Ca6Si2NF (Fm-3m), electrons; HSE06 + SOC; S (300 K, doping 1e+18 cm⁻³): -355 uV/K; S (300 K, doping 1e+19 cm⁻³): -172 uV/K; S (300 K, doping 1e+20 cm⁻³): -57 uV/K
InNbF8 (indium niobium fluoride) (#60); r²SCAN+rVV10; average volume per atom: 13.9 Å³ per atom
LaEuCoH6 (lanthanum europium cobalt hydride) (#216); r²SCAN+U; magnetic ordering (Curie) temperature: 112 K; mean-field critical temperature: 177 K; Curie–Weiss temperature: 128 K; magnon band width: 74 meV
Sc(NH3)Br3 (P-1), (011) surface, ending in 2 H over Br, from the bulk band edges; HSE; surface electron affinity: 2.93 eV
Pb3GeS4 (#166); GGA-PBEsol; average volume per atom: 23.9 Å³ per atom
Ca3PdZn8 intermetallic (#12), (100)-oriented surface, slab thickness = 4.4 Å; optB88-vdW; D(E) averaged from about 0.2 eV below to about 0.2 eV above EF: 0.586 states/eV per atom
RbLi2PBr6 (#148); LDA; average volume per atom: 28.7 Å³ per atom
lanthanum tantalum oxynitride (LaTaON2) (#69); HSE06 + SOC; σ/τ at zero doping and T = 900 K: 0.00098 ×10¹⁸ per Ω m s